First-principles data

Cr$_8$GaGe$_3$C$_4$ [No. 194]
functional: r²SCAN
crystal density: 6.67 g/cm^3
decomposition energy ΔE$_d$ (compound minus competing phases): 2 meV per atom
cohesive energy E$_c$: 4.61 eV/atom
total density of states (TDOS) at E$_F$: 0.61 per eV per atom

InAl$_2$P$_3$ [No. 9]
functional: r²SCAN
crystal density: 3.29 g/cm^3
decomposition energy ΔE$_d$ (compound minus competing phases): 3 meV per atom
cohesive energy E$_c$: 3.92 eV/atom